{"formula": "Y2PdPt3Al4", "sg": "P-4m2", "xc": "DFT-r2SCAN", "abs. cross section per particle volume (small sphere in water, 400–700 nm) [μm²/μm³]": 28, "abs. cross section per particle volume (small sphere in water, 700–1350 nm) [μm²/μm³]": 5.3}
{"formula": "CsO8TeV2", "sg": "P-3, No. 147", "xc": "DFT-r2SCAN", "abs. cross section per particle volume (small sphere in water, 400–700 nm) [μm²/μm³]": 6.3, "abs. cross section per particle volume (small sphere in water, 700–1350 nm) [μm²/μm³]": 7.2}
{"formula": "GePt2Si", "sg": "Pmc2_1, No. 26", "xc": "DFT-r2SCAN", "abs. cross section per particle volume (small sphere in water, 400–700 nm) [μm²/μm³]": 11, "abs. cross section per particle volume (small sphere in water, 700–1350 nm) [μm²/μm³]": 7.1}
{"formula": "AuGa2LaMg", "sg": "Imm2, No. 44", "xc": "DFT-r2SCAN", "abs. cross section per particle volume (small sphere in water, 400–700 nm) [μm²/μm³]": 15, "abs. cross section per particle volume (small sphere in water, 700–1350 nm) [μm²/μm³]": 5.2}
{"formula": "IrPtVW", "sg": "Pmmm, No. 47", "xc": "DFT-r2SCAN", "abs. cross section per particle volume (small sphere in water, 400–700 nm) [μm²/μm³]": 8.5, "abs. cross section per particle volume (small sphere in water, 700–1350 nm) [μm²/μm³]": 4.1}
{"formula": "Ag3Sc", "sg": "Pmmn, No. 59", "xc": "DFT-r2SCAN", "abs. cross section per particle volume (small sphere in water, 400–700 nm) [μm²/μm³]": 25, "abs. cross section per particle volume (small sphere in water, 700–1350 nm) [μm²/μm³]": 6.3}
{"formula": "La2Pt3", "sg": "Cmce", "xc": "DFT-r2SCAN", "abs. cross section per particle volume (small sphere in water, 400–700 nm) [μm²/μm³]": 13, "abs. cross section per particle volume (small sphere in water, 700–1350 nm) [μm²/μm³]": 6.2}
{"formula": "Ag4AlSn3Sr2", "sg": "P-4m2, No. 115", "xc": "DFT-r2SCAN", "abs. cross section per particle volume (small sphere in water, 400–700 nm) [μm²/μm³]": 27, "abs. cross section per particle volume (small sphere in water, 700–1350 nm) [μm²/μm³]": 5.9}
{"formula": "monoclinic trinickel tetraselenide", "xc": "DFT-r2SCAN", "abs. cross section per particle volume (small sphere in water, 400–700 nm) [μm²/μm³]": 24, "abs. cross section per particle volume (small sphere in water, 700–1350 nm) [μm²/μm³]": 4.8}
{"formula": "HfScZn4", "sg": "F-43m, No. 216", "xc": "DFT-r2SCAN", "abs. cross section per particle volume (small sphere in water, 400–700 nm) [μm²/μm³]": 24, "abs. cross section per particle volume (small sphere in water, 700–1350 nm) [μm²/μm³]": 4.3}
{"formula": "Au2CaSi", "sg": "Cmcm, No. 63", "xc": "DFT-r2SCAN", "abs. cross section per particle volume (small sphere in water, 400–700 nm) [μm²/μm³]": 26, "abs. cross section per particle volume (small sphere in water, 700–1350 nm) [μm²/μm³]": 7.2}
{"formula": "S4SbSc5", "sg": "Immm, No. 71", "xc": "DFT-r2SCAN", "abs. cross section per particle volume (small sphere in water, 400–700 nm) [μm²/μm³]": 28, "abs. cross section per particle volume (small sphere in water, 700–1350 nm) [μm²/μm³]": 15}